{"formula": "Ag3Sn in which Cu and Pb respectively replace 4 of 18 Ag and 3 of 6 Sn atoms", "xc": "DFT-r2SCAN", "remark": "it fails the test of stability", "volume change relative to the constituent elements [%]": -4.12, "heat of formation (ΔH_form) [eV/atom]": 0.0723, "signed distance to the convex hull of competing phases (negative if stable) [eV/atom]": 0.085}
{"formula": "Au3In2 intermetallic", "xc": "DFT-r2SCAN", "volume change relative to the constituent elements [%]": 0.810, "heat of formation (ΔH_form) [kJ/mol]": -104.0, "signed distance to the convex hull of competing phases (negative if stable) [kJ/mol]": -3.55}
{"formula": "Pb-alloyed PtAl2 (Pb site fraction 6/14 on the Al sublattice)", "xc": "DFT-r2SCAN", "remark": "it fails the test of stability", "volume change relative to the constituent elements [%]": 4.57, "heat of formation (ΔH_form) [eV/atom]": -0.579, "signed distance to the convex hull of competing phases (negative if stable) [eV/atom]": 0.21}
{"formula": "Pd2In intermetallic", "xc": "DFT-r2SCAN", "volume change relative to the constituent elements [%]": -11.7, "heat of formation (ΔH_form) [kJ/mol]": -166.8, "signed distance to the convex hull of competing phases (negative if stable) [kJ/mol]": -3.9, "Young modulus [GPa]": 104, "bulk modulus (K) [GPa]": 146, "modulus of rigidity [GPa]": 38}
{"formula": "Ag3Sn in which Pt and In respectively replace 4 of 18 Ag and 1 of 6 Sn atoms", "xc": "DFT-r2SCAN", "remark": "it fails the test of stability", "volume change relative to the constituent elements [%]": -6.40, "heat of formation (ΔH_form) [eV/atom]": -0.139, "signed distance to the convex hull of competing phases (negative if stable) [eV/atom]": 0.11}
{"formula": "CuSn in which Zn and Pb respectively replace 3 of 10 Cu and 2 of 10 Sn atoms", "xc": "DFT-r2SCAN", "remark": "it fails the test of stability", "volume change relative to the constituent elements [%]": -1.70, "heat of formation (ΔH_form) [eV/atom]": 0.00285, "signed distance to the convex hull of competing phases (negative if stable) [eV/atom]": 0.060}
{"formula": "Al-alloyed Ni3Sn4 (Al site fraction 5/12 on the Sn sublattice)", "xc": "DFT-r2SCAN", "remark": "it fails the test of stability", "volume change relative to the constituent elements [%]": -7.11, "heat of formation (ΔH_form) [eV/atom]": -0.300, "signed distance to the convex hull of competing phases (negative if stable) [eV/atom]": 0.13}
{"formula": "CuSn", "xc": "DFT-r2SCAN", "volume change relative to the constituent elements [%]": -4.72, "heat of formation (ΔH_form) [kJ/mol]": -10.00, "signed distance to the convex hull of competing phases (negative if stable) [kJ/mol]": -3.2}
{"formula": "Ni2Al3 in which Co and Sn respectively replace 3 of 8 Ni and 5 of 12 Al atoms", "xc": "DFT-r2SCAN", "volume change relative to the constituent elements [%]": -9.88, "heat of formation (ΔH_form) [eV/atom]": -0.3832, "signed distance to the convex hull of competing phases (negative if stable) [eV/atom]": 0.0785}
{"formula": "AuPb2 intermetallic", "xc": "DFT-r2SCAN", "volume change relative to the constituent elements [%]": -1.48, "heat of formation (ΔH_form) [kJ/mol]": -23.61, "signed distance to the convex hull of competing phases (negative if stable) [kJ/mol]": -5.52, "Young modulus [GPa]": 33.100, "bulk modulus (K) [GPa]": 63.1, "modulus of rigidity [GPa]": 11.7}
{"formula": "Pd20Sb7 intermetallic", "xc": "DFT-r2SCAN", "volume change relative to the constituent elements [%]": -13.79, "heat of formation (ΔH_form) [kJ/mol]": -1168.8, "signed distance to the convex hull of competing phases (negative if stable) [kJ/mol]": -28.4, "Young modulus [GPa]": 85.300, "bulk modulus (K) [GPa]": 151.9, "modulus of rigidity [GPa]": 30.3}
{"formula": "CuSn in which Au and Zn respectively replace 2 of 10 Cu and 5 of 10 Sn atoms", "xc": "DFT-r2SCAN", "remark": "it fails the test of stability", "volume change relative to the constituent elements [%]": 0.222, "heat of formation (ΔH_form) [eV/atom]": -0.00815, "signed distance to the convex hull of competing phases (negative if stable) [eV/atom]": 0.103}
{"formula": "Pd-alloyed AuAl2 (Pd site fraction 3/7 on the Au sublattice)", "xc": "DFT-r2SCAN", "volume change relative to the constituent elements [%]": 10.1, "heat of formation (ΔH_form) [eV/atom]": -0.552, "signed distance to the convex hull of competing phases (negative if stable) [eV/atom]": 0.013}
{"formula": "Ni3Sn2 with Au on 6 of 12 Ni sites and Zn on 4 of 8 Sn sites", "xc": "DFT-r2SCAN", "remark": "it fails the test of stability", "volume change relative to the constituent elements [%]": -3.15, "heat of formation (ΔH_form) [eV/atom]": -0.164, "signed distance to the convex hull of competing phases (negative if stable) [eV/atom]": 0.066}
{"formula": "PdIn intermetallic", "xc": "DFT-r2SCAN", "volume change relative to the constituent elements [%]": -15.39, "heat of formation (ΔH_form) [kJ/mol]": -110.50, "signed distance to the convex hull of competing phases (negative if stable) [kJ/mol]": 0.14, "Young modulus [GPa]": 91.400, "bulk modulus (K) [GPa]": 133.7, "modulus of rigidity [GPa]": 33.0}
{"formula": "Sn-alloyed Au4Al (Sn site fraction 1/4 on the Al sublattice)", "xc": "DFT-r2SCAN", "volume change relative to the constituent elements [%]": -1.86, "heat of formation (ΔH_form) [eV/atom]": -0.157, "signed distance to the convex hull of competing phases (negative if stable) [eV/atom]": 0.022}